First-principles data

1. Pt3LaSi in #99: r²SCAN ħω_p 4.45 eV, square root of the mean-square Fermi velocity 4.79 ×10⁵ m/s, ρ·λ 13.6 ×10⁻¹⁶ Ω m², ωp,min 3.99 eV, Drude plasma energy (maximum over directions) 5.25 eV, resistivity × MFP along the best axis 11.0 ×10⁻¹⁶ Ω m²
2. Ti2Ca3O7 in #36: r2SCAN shifted to the HSE06 gap optical absorption edge at 1 μm⁻¹ (direct transitions only) 4.18 eV, calculated absorption threshold measured from the band-gap energy 0.12 eV, optical absorption edge at 10 μm⁻¹ (direct transitions only) 4.65 eV, linear absorption coefficient (direct transitions, 589 nm) 0.00 per μm, limiting efficiency of a 0.5-micrometre-thick solar cell based on the direct absorption spectrum 0.0 %
3. CrPSe3 in #2: r2SCAN+rVV10 shifted to the HSE06 gap calculated absorption threshold measured from the band-gap energy 0.10 eV, linear absorption coefficient (direct transitions, 589 nm) 30 per μm, limiting efficiency of a 0.5-micrometre-thick solar cell based on the direct absorption spectrum 23.8 %
4. GaNaGe2O6 clinopyroxene: r²SCAN C46 14.6 GPa
5. MgZn2-type Re2Zr: PBEsol+SOC SC transition temperature (mu star = 0.10) 9.9 K, SC transition temperature (mu star = 0.16) 6.2 K
6. V2Ti3N4 in #12, at 4 GPa: SOGGA average DOS within approximately ±0.2 eV of the Fermi level 0.295 states/eV per atom
7. CoSbTe in #10: r²SCAN fractional change in magnetic moment per fractional change in volume 4.46, bulk modulus under hydrostatic loading 95.7 GPa
8. L12 Mn3Ge: r²SCAN mean linear CTE at 300 K 19.9 ppm/K, full-QHA average linear expansion coefficient α at 300 K 22.0 ppm/K, electronic component αe of the coefficient of thermal expansion 0.6 ppm/K, average Gruneisen parameter at 300 K 1.66, thermal pressure coefficient at 300 K 4.7 MPa/K, ZPE-induced relative change in equilibrium volume 0.81 % of volume